Simulation summary

At the rev-vdW-DF2 level, a 2D sheet of BiSb3SeTe5 in Cm (1 layer) shows a mean electron effective mass of 0.10 electron masses. According to r2SCAN meta-GGA, BaP10 in Cmc21 has an elastic constant (C11) of 155 GPa, an elastic constant (C12) of 9.0 GPa, an elastic constant (C13) of 8.0 GPa, an elastic constant (C22) of 40.9 GPa, an elastic constant (C23) of 9.0 GPa and an elastic constant (C33) of 57.4 GPa.